First-principles data

Ba2PdAgC [P4/mmm] by LDA => E_f -0.06 eV/atom
TiRe(111)/Sn2S3(001) interface by r2SCAN+rVV10 (remark: this method failed a lab check: work of separation) => ideal work of separation (W_sep) 3.05 J m⁻²